monoclinic Na3Mn2SbO6 (space group C2/m) (at 300 K) was studied in r2SCAN+U, where its lattice thermal conductivity equals 5.5 W/(m K), its lattice thermal conductivity without isotope scattering equals 5.5 W/(m K), its κ_ph with boundary scattering for 100 nm grains equals 3.8 W/(m K), its phononic thermal diffusivity equals 1.9 mm²/s, its C_V per unit volume equals 2.90 MJ/(m³ K) and its heat-capacity-weighted anharmonic phonon linewidth as a percentage of frequency equals 2.6.